α-Sr3(PO4)2 in R-3m was studied in HSE06, where its cell volume (hexagonal axes, 39 atoms) equals 501.9 Å³.
Within CHGNet 0.3.0+D3(BJ) (machine-learned potential), α-ZrNCl in Pmmn, no. 59 is found to have a cell volume of 119.0 Å³, a number of atoms in the cell of 6 and a volume per atom of 19.83 Å³.
NbTiO3N in Amm2, no. 38 was studied in r2SCAN+U, where its cell volume (12 atoms) equals 134.8 Å³ and its volume per atom equals 11.23 Å³.
double perovskite FeNaCs2Cl6 was studied in vdW-DF-cx, where its cell volume (Z = 4) equals 1092 Å³ and its volume per atom equals 27.31 Å³.
Within PET-MAD-S 1.6 (machine-learned potential), cubic ZrO2 in Fm-3m, no. 225 is found to have a cell volume (12 atoms) of 131.3 Å³.
Sn3ZnO4 in Pmm2 was studied in PBE+D3(BJ), where its cell volume equals 139.3 Å³, its number of formula units Z equals 1 and its volume per atom equals 17.41 Å³.
C7H3F2N in P2_1/m, no. 11 was studied in r2SCAN+D3(BJ)-ATM, where its cell volume equals 296.2 Å³ and its number of formula units Z equals 2.
Within HSE03, Cu2Lu2Sr2Se3S3 in Cm, no. 8 is found to have a cell volume of 544.4 Å³ and a number of formula units Z of 2.